Calculated properties

When a (11-20)-oriented Hf2TiSiC4 surface (#156) (t_film = 8.5 Å) is calculated with HISS, the calculated band gap is 1.73 eV.

When SrInAs (#62) is calculated with r2SCAN+rVV10 (remark: metallic, and in good metals electrons carry most of the heat), the bulk over shear modulus is 1.80, the longitudinal sound speed is 3.77 km/s, the transverse sound speed is 2.13 km/s, the mean sound speed is 2.37 km/s, the Debye temperature is 230 K and the minimum lattice thermal conductivity is 0.47 W/(m K).

In experiments on YAlO3 (Pnma), the formation enthalpy is -1813.4 kJ/mol (perovskite, 298 K). We ran r2SCAN meta-GGA on yttrium orthoaluminate perovskite and found that its formation energy is -3.65 eV/atom.

When NbVSnC (#164) is calculated with r2SCAN meta-GGA (remark: metallic, and in good metals electrons carry most of the heat), the electronic thermal conductivity by Wiedemann Franz at 300 K is 29 W/(m K), the bulk over shear modulus is 1.94, the longitudinal sound speed is 5.83 km/s, the transverse sound speed is 3.22 km/s, the mean sound speed is 3.59 km/s, the Debye temperature is 436 K and the minimum lattice thermal conductivity is 1.1 W/(m K).

When Ni2IrCu (Cmmm) is calculated with r2SCAN + spin-orbit coupling, the spin magnetisation is 0.32 T.

When Sr2LaAl2Sb4 (#12) is calculated with r2SCAN+rVV10, the absorption of a small sphere in water (400 to 700 nm) is 9.7 μm²/μm³ and the absorption of a small sphere in water (700 to 1350 nm) is 5.6 μm²/μm³.

When CeLuO3 (Pnma) is calculated with HSE06 hybrid DFT, the sizes of the largest moments within atomic spheres (Ce) is 0.93 μB.

When CsCo2PdBr8 (#148) is calculated with r2SCAN+U+rVV10, the magnetisation is 0.17 T.

We ran r2SCAN meta-GGA on Y3FeGa3Sn2 (#189) and found that its magnetic moment is 0.00 μB/atom.

We ran phonons alone in r2SCAN, at 300 K on Mg2BeSiB2C2 (#156) (spin-orbit: if heavy) and found that its phonon-limited resistivity at 300 K is 54.01 μΩ cm and its mean free path of electrons at 300 K in r2SCAN, with any correction for spin-orbit coupling is 10.4 nm.

We ran r2SCAN meta-GGA on Zn3Ga2 (#166) and found that its field gradient Vzz (Ga) is 2.34 ×10²¹ V/m², its field gradient's asymmetry (Ga) is 0.00, its quadrupole coupling size (Ga) is 9.69 MHz and its highest NQR line (Ga) is 4.84 MHz.

When Hf3Ti2Al (Cmmm) is calculated with r2SCAN meta-GGA, the field gradient Vzz (Ti) is -0.98 ×10²¹ V/m², the field gradient's asymmetry (Ti) is 0.44, the quadrupole coupling size (Ti) is 5.84 MHz, the highest NQR line (Ti) is 1.23 MHz, the field gradient Vzz (Al) is -0.51 ×10²¹ V/m² and the field gradient's asymmetry (Al) is 0.72.

When CB electrons in ordered CaSe0.5S0.5 (#166) is calculated with HSE06 + spin-orbit coupling, the highest power factor over relaxation time (300 K) is 10 ×10¹⁰ W/(m K² s), the highest power factor over relaxation time (600 K) is 29 ×10¹⁰ W/(m K² s) and the highest power factor over relaxation time (900 K) is 53 ×10¹⁰ W/(m K² s).

We ran r2SCAN+rVV10 on the Pnnm CaCl2(010)/I-42m Cu2ZnGeSe4(101) interface and found that its work of separation is 0.511 J/m², its shortest distance across is 2.28 Å and its interface dipole is 0.0250 eV.

We ran r2SCAN+rVV10 on a (0001)-oriented thallium bismuth telluride surface (#166) (terminated by half a plane of Tl over Te, from the bulk band edges) and found that its surface electron affinity is 3.44 eV.

When Pm-3m ScPt(110) on I-42d CuAlS2(101) is calculated with r2SCAN+rVV10 with HSE06 band edges (remark: this method failed a lab check: a barrier's change between two metals on one substrate), the electron barrier is 1.48 eV and the hole barrier is 1.66 eV.

We ran r2SCAN meta-GGA on KAsClF3 (#2) and found that its energy above hull is 0.0 meV/atom, its cohesive energy is 3.57 eV/atom and its density is 3.00 g/cm³.

We ran HSE06 hybrid DFT on ZnMn2F6 (P42/mnm) and found that its calculated band gap is 4.56 eV.

When MnPd8Sn2 (Immm) is calculated with r2SCAN meta-GGA, the electrons per atom (filled shells, Mn 3d) is 5.4, the band centre from the Fermi level (filled shells, Mn 3d) is -3.05 eV, the electrons per atom (filled shells, Pd 4d) is 9.4, the band centre from the Fermi level (filled shells, Pd 4d) is -2.78 eV, the electrons per atom (filled shells, Sn 5s) is 1.3 and the band centre from the Fermi level (filled shells, Sn 5s) is -8.10 eV.

When La2Pd4ZnSn3 (#115) is calculated with r2SCAN meta-GGA, the wavelength (dip in reflectance) is 440 nm and the reflectance (dip in reflectance) is 32 %.

We ran r2SCAN meta-GGA on YScAgAl (#216) and found that its states at the Fermi level is 0.59 per eV per atom.

We ran DFT (PBEsol) on ordered Sn0.125Si0.875C (#115) (remark: doubtful) and found that its mean electronic relative permittivity is 7.404, its mean lattice thermal conductivity at 300 K is 158.5 W/(m K), its lattice thermal conductivity across the c axis at 300 K is 204.5 W/(m K), its lattice thermal conductivity along the c axis at 300 K is 66.49 W/(m K), its mean lattice thermal conductivity at 300 K with a single isotope of each element is 192.7 W/(m K) and its long-wavelength refractive index (mean over directions) is 2.721.

We ran DFT (PBEsol) on Rb3AuBr2 (#139) and found that its elastic constant C13 is 3.64 GPa, its elastic constant C33 is 31.48 GPa, its elastic constant C44 is 3.47 GPa, its Poisson's ratio (Hill average) is 0.292, its longitudinal speed of sound in a polycrystal is 2.249 km/s and its transverse speed of sound in a polycrystal is 1.218 km/s.

When Ba5Ag3 (#140) is calculated with r2SCAN meta-GGA, the electrons outside the atoms per formula unit is 0.02.

When CaBiSe2Br (#12) (-1.5% (001) biaxial strain) is calculated with HSE06 hybrid DFT, the calculated band gap is 2.32 eV.

When KMgSb (P4/nmm) (at 300 K) is calculated with r2SCAN+rVV10, the frequency below which heat is carried in 100 nm grains (50%) is 59 cm-1 and the frequency below which heat is carried in 100 nm grains (90%) is 116 cm-1.

When GaAs (F-43m) is measured, the band gap is 1.43 eV (bulk). We ran HSE06 hybrid DFT on zinc-blende GaAs (F-43m) and found that its calculated band gap is 1.36 eV.

We ran r2SCAN meta-GGA on ZrAgSi (#187) and found that its mean Bader basin volume (Zr) is 14.8 Å³, its mean Bader basin volume (Ag) is 19.2 Å³ and its mean Bader basin volume (Si) is 18.5 Å³.

We ran HSE06 hybrid DFT on zinc substituting for gallium in GaO glass (atomic ratio Ga:O = 40:60) (remark: this method missed its lab check; a learned potential made the glass) and found that its standard deviation over sites of the vertical level above valence band (charge 0 to -1) is 0.05 eV.

When CB electrons in bixbyite indium oxide (#206) is calculated with HSE06 + spin-orbit coupling, the Seebeck coefficient at 600 K (doping 1e+18 per cm³) is -390 μV/K, the Seebeck coefficient at 600 K (doping 1e+19 per cm³) is -201 μV/K and the Seebeck coefficient at 600 K (doping 1e+20 per cm³) is -64 μV/K.

We ran r2SCAN+rVV10 on the Pm-3m TiRe(100)/P2_13 RuGe(100) interface and found that its shortest distance across is 2.42 Å and its interface dipole is 0.07 eV.

We ran HSE06 hybrid DFT on strontium substituting for silver in Ag2BeSiS4 (#82) (multiplicity 2, Wyckoff letter c, fractional position 0, 0.5, 0.25) and found that its transition level above valence band (+1/-1) is 3.00 eV and its transition level below conduction band (+1/-1) is 0.39 eV.